Calculated properties

the barium silver plutonium oxide Ba₃Ag₂PuO₉ (P-3m1) was studied in DFT-r2SCAN, where its net spin moment equals 0.00 μ_B/atom.
the Sc-Cu-Zn compound ScCu₂Zn₄ (I4/mmm) was studied in DFT-r2SCAN, where its ρλ figure of merit along the worst transport axis equals 13.5 ×10⁻¹⁶ Ω m².